compound & space group & method & magnetic moment per formula unit [μB] \\
\hline
chromium aluminum boride Cr$_{4}$AlB$_{4}$ & Immm & DFT (PBEsol) & 0.00 \\